{"compound": "SrCeO3", "space_group": "Pnma", "method": "r²SCAN", "remark": "or more", "effective electron mass m_n* in the direction of lowest mass [m_e]": 50, "largest principal value of the conduction-band effective mass tensor [m_e]": 50}